Within HSE06 hybrid DFT, Ni2Ge3O8 [C2/m] is found to have a unit cell volume (Z = 2) of 265.5 Å³.
triclinic Br$_{3}$ClTl [P1] was studied in r2SCAN+rVV10, where its unit cell volume equals 342.3 Å³ and its number of formula units Z equals 2.
tetragonal AsTe [I4/mmm] was studied in r2SCAN-L, where its unit cell volume equals 222.2 Å³ and its number of formula units Z equals 4.
orthorhombic Ge$_{2}$HfSiTi$_{2}$Zr$_{3}$ [Amm2] was studied in DFT (PBEsol), where its unit cell volume equals 325.0 Å³, its number of formula units Z equals 2 and its volume per atom equals 18.06 Å³.
Within r2SCAN meta-GGA, tetragonal AuIn$_{5}$ [P4/mmm] is found to have a unit cell volume (Z = 1) of 146.5 Å³.
Within r2SCAN+rVV10, orthorhombic GeTe$_{2}$Y$_{3}$ [Immm] is found to have a unit cell volume of 335.5 Å³, a number of formula units Z of 2 and a volume per atom of 27.96 Å³.
In2GaBSb2P2 [Pmm2] was studied in HISS, where its unit cell volume equals 190.8 Å³ and its number of formula units Z equals 1.
Within r2SCAN meta-GGA, monoclinic Cd$_{5}$Pb$_{3}$Se$_{4}$Sn$_{2}$Te$_{6}$ [C2] is found to have a unit cell volume of 1171 Å³ and a number of atoms in the cell of 40.
Within r2SCAN meta-GGA, trigonal GeOTm [P$\bar{3}$m1] is found to have a unit cell volume of 202.8 Å³ and a number of formula units Z of 4.
Within r2SCAN meta-GGA, tetragonal Al$_{2}$Co$_{3}$Ir$_{2}$Ti [P$\bar{4}$m2] is found to have a unit cell volume of 103.7 Å³, a number of formula units Z of 1 and a volume per atom of 12.96 Å³.
orthorhombic ThP$_{2}$O$_{7}$ (thorium diphosphate) [P2$_{1}$2$_{1}$2$_{1}$] was studied in r2SCAN meta-GGA, where its unit cell volume (Z = 4) equals 696.4 Å³.
Within HSE06 hybrid DFT, orthorhombic BiCaIO$_{2}$ [Cmcm] is found to have a unit cell volume of 435.2 Å³ and a number of formula units Z of 4.
cubic Al$_{3}$Ni$_{8}$Ti$_{5}$ [Pm$\bar{3}$m] was studied in r2SCAN meta-GGA, where its unit cell volume equals 204.5 Å³, its number of atoms in the cell equals 16 and its volume per atom equals 12.78 Å³.
Within PW91, rhombohedral Mg$_{2}$SSe [R3m] is found to have a unit cell volume (hexagonal axes) of 298.4 Å³, a number of formula units Z of 3 and a volume per atom of 24.87 Å³.
Ti3AlC2 [P63/mmc] was studied in r2SCAN+rVV10, where its unit cell volume (Z = 2) equals 151.2 Å³ and its volume per atom equals 12.60 Å³.
orthorhombic CLa$_{4}$SbSn [Cmcm] was studied in r2SCAN meta-GGA, where its unit cell volume (28 atoms) equals 876.7 Å³.
Ta2WNb [F-43m] was studied in DFT (PBEsol), where its unit cell volume (16 atoms) equals 272.0 Å³.
monoclinic Cd$_{3}$Ga$_{2}$O$_{8}$Sn [Cm] was studied in r2SCAN meta-GGA, where its unit cell volume (Z = 2) equals 357.8 Å³ and its volume per atom equals 12.78 Å³.
Within r2SCAN+rVV10, tetragonal N$_{5}$Ta$_{4}$ [I4/m] is found to have a unit cell volume (18 atoms) of 199.6 Å³.
orthorhombic IrLaO$_{3}$ [Cmcm] was studied in r2SCAN meta-GGA, where its unit cell volume equals 250.6 Å³ and its number of formula units Z equals 4.
Within PET-OMAD-S (machine-learned potential), monoclinic P$_{2}$SSc$_{4}$Se [C2/c] is found to have a unit cell volume of 582.9 Å³ and a number of formula units Z of 4.
Within DFT (PBE), monoclinic Ca$_{3}$In$_{2}$N$_{4}$ [C2/c] is found to have a unit cell volume (36 atoms) of 580.0 Å³.
orthorhombic B$_{4}$Co$_{4}$NbTa [Cmmm] was studied in r2SCAN-L, where its unit cell volume (20 atoms) equals 191.7 Å³.
trigonal AlInS$_{6}$Si$_{2}$ [P312] was studied in DFT-LDA, where its unit cell volume equals 198.0 Å³, its number of formula units Z equals 1 and its volume per atom equals 19.80 Å³.